Simulation summary

Crystal & Symmetry & Functional & Remark & Result \\
\hline
PtCu5Co4 & P3m1 & DFT-PBEsol & another spin order may be lower & net magnetisation per formula unit 6.39 μ_B \\
hexagonal CrCoGe & P$\bar{6}$2m & DFT (LDA) & - & magnetic moment 2.18 μB/formula unit \\
hexagonal RbPtP & P6$_3$/mmc & r2SCAN+rVV10 & - & net moment 0.00 μB/formula unit \\
orthorhombic CsUAuSe$_3$ & Cmcm & DFT (LDA) & - & total spin moment per formula unit 2.00 μB \\